Simulation summary

monoclinic CrTiSi4 (P2, monoclinic)
functional: r2SCAN
log moment slope with log volume: 8.49
hydrostatic bulk modulus: 159 GPa

V2Se (P4/nmm), sheet, 2 layers
functional: rVV10
work function: 4.17 eV

tetragonal MnK2H5 (P4/mmm, tetragonal)
functional: HSE06
remark: not the ground state; doubtful
computed band gap: 1.28 eV

cubic InZnPtPd (F-43m, cubic)
functional: r2SCAN
states at Fermi level with spin-orbit coupling: 0.36 per eV per atom

TaHf4VC3 (P3m1)
functional: PET-OMat-S (machine-learned potential)
elastic constant C44: 40.18 GPa
Poisson's ratio (Hill average): 0.307
longitudinal speed of sound in a polycrystal: 4.561 km/s
transverse speed of sound in a polycrystal: 2.407 km/s
elastic Debye temperature: 324.5 K

Ba2ZnO2F2 (I4/mmm), (105) surface, ending in half a plane of O over BaF, from the bulk band edges
functional: r2SCAN
surface ionization energy: 2.68 eV

monoclinic tantalum diarsenide (TaAs2) (C2/m, monoclinic)
functional: r2SCAN + SOC
remark: The undoped crystal's own electrons and holes change the coefficient by 10 μV/K or more up to 10²⁰ per cm³ at 300 K, up to 10²⁰ at 600 K and up to 10²¹ at 900 K, and the second set's often at heavier doping and lower temperature too. Those values, of which some even have their sign reversed, hang on the overlap, and on giving electrons and holes the same relaxation time. r2SCAN can close a real gap. HSE06 gives these bands no gap
undoped Seebeck coefficient (300 K): 2 μV/K
undoped Seebeck coefficient (600 K): -15 μV/K
undoped Seebeck coefficient (900 K): -25 μV/K

InGeO3 (P-31m)
functional: r2SCAN+D3(BJ)
lowest optical phonon at the zone centre (negative if imaginary): 81.73 cm⁻¹
mean lattice thermal conductivity at 300 K: 21.41 W/(m K)
lattice thermal conductivity across the c axis at 300 K: 23.38 W/(m K)
mean lattice thermal conductivity at 300 K with a single isotope of each element: 21.62 W/(m K)